Calculated properties

- yttrium oxytungstate in P212121: r²SCAN (remark: signs depend on the cell's orientation) r63 (ionic) 3.39 pm/V, r41 (ionic) 2.42 pm/V, r52 (ionic) 0.75 pm/V
- W3MoSe6S2 in P3m1: r2SCAN and r2SCAN+rVV10 (remark: signs depend on the cell's orientation) r22 (ionic) -0.02 pm/V, r33 (ionic) 0.00 pm/V, r51 (ionic) 0.00 pm/V, r13 (ionic) 0.00 pm/V
- aluminium thiophosphate in P-42c: r2SCAN and r2SCAN+rVV10 (remark: signs depend on the cell's orientation) r41 (ionic) -0.27 pm/V, r63 (ionic) 0.16 pm/V
- HgBeS2 in I-42d: r²SCAN (remark: signs depend on the cell's orientation) r63 (ionic) -9.20 pm/V, r41 (ionic) -1.80 pm/V